First-principles data

Calculations on TaMoCo6 in Pmm2 with r2SCAN meta-GGA yield a resistivity times mean free path along worst axis of 48.9 ×10⁻¹⁶ Ω m².
With r2SCAN+rVV10, we obtain for the (201) facet of orthorhombic Ga2BaSb2 in Pnma (terminated by Sb over Ba and Ga, from the bulk band edges) a surface ionization energy of 3.8 eV.